Computed values

* TiMo3S8 [P-6m2]: PBE+D3(BJ) conventional cell volume 209.5 Å³, number of formula units Z 1
* Au$_3$Ag$_4$Cu$_2$In$_3$ [P3m1]: GGA-PBEsol volume of the conventional unit cell 207.9 Å³, number of atoms in the cell 12
* Be [P6$_3$/mmc]: SCAN+rVV10 unit cell volume 15.85 Å³, number of atoms in the cell 2
* Mg$_4$Co$_2$Rh$_5$P$_6$ [I4/mmm]: r²SCAN conventional cell volume 464.1 Å³, number of formula units Z 2
* ScRuPtAl [F$\bar{4}$3m]: r²SCAN volume of the unit cell 241.4 Å³, number of formula units Z 4
* Co2NiSi6 [Immm]: GGA-PBEsol volume of the unit cell (18 atoms) 226.6 Å³, volume per atom 12.59 Å³
* Ti$_2$GaC [R3m]: HSE06 unit-cell volume (hexagonal axes) 162.3 Å³, number of formula units Z 3, volume per atom 13.52 Å³
* Cs$_4$PtAu$_2$ [Pnma]: r²SCAN conventional cell volume 1189 Å³, number of formula units Z 4
* β-SnF$_2$ [P2$_1$2$_1$2$_1$]: rev-vdW-DF2 unit cell volume (12 atoms) 210.8 Å³
* Pb$_2$In$_2$O$_5$ [P4/mmm]: r²SCAN unit-cell volume 139.8 Å³, number of atoms in the cell 9
* WPd$_3$Cu$_2$ [P4/mmm]: MS-PBEl cell volume V 82.44 Å³, number of formula units Z 1
* Sr2Cu2Zn [C2/m]: LDA unit-cell volume 216.8 Å³, number of formula units Z 2
* Ag$_2$In$_3$ [P$\bar{3}$m1]: GGA-PBEsol unit cell volume 111.3 Å³, number of atoms in the cell 5
* CrTiCN [Cm]: GGA-PBEsol unit cell volume (Z = 2) 71.74 Å³
* PtSe [P4$_2$/m]: GFN1-xTB (tight binding) volume of the conventional unit cell 316.8 Å³, number of atoms in the cell 16, volume per atom 19.80 Å³
* La$_2$NiO$_3$F$_2$ [Cccm]: r2SCAN+U unit cell volume 425.6 Å³, number of atoms in the cell 32
* Co$_2$NbGe$_2$ [P4/mbm]: SevenNet-l3i5 (machine-learned potential) unit cell volume 133.1 Å³, number of atoms in the cell 10
* SrMg3Hf4O12 [R3]: r²SCAN unit cell volume (hexagonal axes) 724.2 Å³, number of formula units Z 3
* RbSrSbCl$_6$ [P312]: HSE06 volume of the conventional unit cell 329.6 Å³, number of atoms in the cell 9, volume per atom 36.62 Å³
* ZnIn$_2$Te$_4$ [I$\bar{4}$]: HSE06+D3 unit cell volume 446.0 Å³, number of atoms in the cell 14
* W3VS2Se4Te2 [P3m1]: r2SCAN+D3(BJ) volume of the unit cell (Z = 1) 250.7 Å³
* Lu$_3$O$_4$Br [P4/mmm]: PET-MAD-S 1.6 (machine-learned potential) volume of the conventional unit cell 128.6 Å³, number of atoms in the cell 8
* Nb$_3$As$_4$ [Cm]: r2SCAN+rVV10 cell volume V (140 atoms) 2477 Å³
* cubic Cu$_3$N: B3LYP volume of the unit cell (Z = 1) 58.00 Å³
* VCr$_2$Pd [Ama2]: r²SCAN (remark: doubtful: the cells may be in different spin or electronic states, so their differences needn't come from the stated change) unit cell volume (16 atoms) 215.4 Å³, volume per atom 13.46 Å³
* Zr$_3$Ru$_3$VSi$_2$ [P$\bar{6}$2m]: MACE-MPA-0 (machine-learned potential) unit-cell volume (9 atoms) 147.7 Å³
* HfPdNiAl [F$\bar{4}$3m]: GGA-PBEsol unit cell volume (16 atoms) 238.9 Å³
* Au$_2$AgGa [Pmma]: GGA-PBEsol unit cell volume (Z = 2) 136.3 Å³
* ScGe$_3$ [Cmcm]: GGA-PBEsol unit cell volume 287.4 Å³, number of atoms in the cell 16, volume per atom 17.96 Å³
* Sr$_2$Pt$_3$LiAs$_4$ [P$\bar{4}$m2]: PET-OMAD-S (machine-learned potential) cell volume V (Z = 1) 195.8 Å³
* KLi2As [R3m]: GGA-PBEsol unit cell volume (hexagonal axes, 12 atoms) 300.0 Å³
* Sn2GeSi [P-4m2]: r²SCAN unit-cell volume 111.8 Å³, number of formula units Z 1